Formula & Space group & Case & Functional & Result & expt. \\
\hline
orthorhombic platinum monogermanide (PtGe) & - & - & PBEsol & lowest optical phonon at the zone centre (negative if imaginary) 48.17 cm⁻¹; mean linear thermal expansion coefficient at 300 K 10.44 10⁻⁶/K; mean Grüneisen parameter at 300 K 2.133; heat capacity at constant pressure at 300 K 49.04 J/(mol K); entropy at 298.15 K 76.16 J/(mol K) & - \\
wurtzite aluminum nitride (AlN) & #186 & under an applied pressure of 20 GPa & PET-OMAD-S (machine-learned potential) & lowest optical phonon at the zone centre (negative if imaginary) 215.8 cm⁻¹; mean linear thermal expansion coefficient at 300 K 1.306 10⁻⁶/K; thermal expansion coefficient across the c axis at 300 K 2.058 10⁻⁶/K; thermal expansion coefficient along the c axis at 300 K -0.200 10⁻⁶/K; mean Grüneisen parameter at 300 K 0.434; heat capacity at constant pressure at 300 K 28.32 J/(mol K) & AlN (P63mc) at ambient pressure: heat capacity 30 J/(mol K) (298 K); AlN (hexagonal, P63mc) at ambient pressure: linear thermal expansion coefficient 5.27 10⁻⁶/K (in the basal plane, 293 to 1073 K), linear thermal expansion coefficient 4.15 10⁻⁶/K (along c); AlN (wurtzite, P63mc) at ambient pressure: linear thermal expansion coefficient 4.8 10⁻⁶/K (ceramic, 298 to 873 K) \\
TiAl3-type Ga3Nb & - & - & PBEsol & lowest optical phonon at the zone centre (negative if imaginary) 90.27 cm⁻¹; mean linear thermal expansion coefficient at 300 K 11.10 10⁻⁶/K; thermal expansion coefficient across the c axis at 300 K 10.61 10⁻⁶/K; thermal expansion coefficient along the c axis at 300 K 12.09 10⁻⁶/K; mean Grüneisen parameter at 300 K 1.810; heat capacity at constant pressure at 300 K 96.32 J/(mol K) & - \\
PtCd & #187 & - & PET-OMAD-S (machine-learned potential) & lowest optical phonon at the zone centre (negative if imaginary) 86.09 cm⁻¹; mean linear thermal expansion coefficient at 300 K 12.46 10⁻⁶/K; thermal expansion coefficient across the c axis at 300 K 11.39 10⁻⁶/K; thermal expansion coefficient along the c axis at 300 K 14.61 10⁻⁶/K; mean Grüneisen parameter at 300 K 2.375; heat capacity at constant pressure at 300 K 49.86 J/(mol K) & - \\
RuO2 & P42/mnm & - & PBEsol & lowest optical phonon at the zone centre (negative if imaginary) 179.2 cm⁻¹; mean linear thermal expansion coefficient at 300 K 3.142 10⁻⁶/K; mean Grüneisen parameter at 300 K 0.889; heat capacity at constant pressure at 300 K 55.23 J/(mol K); entropy at 298.15 K 48.09 J/(mol K) & linear thermal expansion coefficient 3.6 10⁻⁶/K (polycrystal, 293 K), heat capacity 56.52 J/(mol K) (298 K) \\
calcite-type GaBO3 & R-3c & - & PBEsol & lowest optical phonon at the zone centre (negative if imaginary) 214.7 cm⁻¹; mean linear thermal expansion coefficient at 300 K 6.196 10⁻⁶/K; mean Grüneisen parameter at 300 K 1.222; heat capacity at constant pressure at 300 K 77.80 J/(mol K); entropy at 298.15 K 63.80 J/(mol K) & - \\
YScInN3 & P3m1 & - & PBEsol & lowest optical phonon at the zone centre (negative if imaginary) 104.1 cm⁻¹; mean linear thermal expansion coefficient at 300 K 9.275 10⁻⁶/K; thermal expansion coefficient across the c axis at 300 K 8.955 10⁻⁶/K; thermal expansion coefficient along the c axis at 300 K 9.915 10⁻⁶/K; mean Grüneisen parameter at 300 K 1.923; heat capacity at constant pressure at 300 K 124.08 J/(mol K) & - \\
RuNbSi & #216 & - & PBEsol & lowest optical phonon at the zone centre (negative if imaginary) 203.2 cm⁻¹; mean linear thermal expansion coefficient at 300 K 6.521 10⁻⁶/K; mean Grüneisen parameter at 300 K 1.655; heat capacity at constant pressure at 300 K 71.73 J/(mol K); entropy at 298.15 K 88.65 J/(mol K) & - \\
Zn2HgSe2Te & #156 & - & PBEsol & lowest optical phonon at the zone centre (negative if imaginary) 26.15 cm⁻¹; mean linear thermal expansion coefficient at 300 K 6.084 10⁻⁶/K; mean Grüneisen parameter at 300 K 0.652; heat capacity at constant pressure at 300 K 144.60 J/(mol K); entropy at 298.15 K 255.42 J/(mol K) & - \\
YPb3 & Pm-3m & - & PET-OMAD-S (machine-learned potential) & lowest optical phonon at the zone centre (negative if imaginary) 65.86 cm⁻¹; mean linear thermal expansion coefficient at 300 K 20.99 10⁻⁶/K; mean Grüneisen parameter at 300 K 2.278; heat capacity at constant pressure at 300 K 103.00 J/(mol K); entropy at 298.15 K 216.88 J/(mol K) & - \\
Rh3LaB & #221 & - & PBEsol & lowest optical phonon at the zone centre (negative if imaginary) 97.40 cm⁻¹; mean linear thermal expansion coefficient at 300 K 8.140 10⁻⁶/K; mean Grüneisen parameter at 300 K 1.833; heat capacity at constant pressure at 300 K 114.20 J/(mol K); entropy at 298.15 K 158.85 J/(mol K) & - \\
C15 Rh2Y & - & - & PET-OMAD-S (machine-learned potential) & lowest optical phonon at the zone centre (negative if imaginary) 63.08 cm⁻¹; mean linear thermal expansion coefficient at 300 K 9.284 10⁻⁶/K; mean Grüneisen parameter at 300 K 1.956; heat capacity at constant pressure at 300 K 72.75 J/(mol K); entropy at 298.15 K 109.38 J/(mol K) & - \\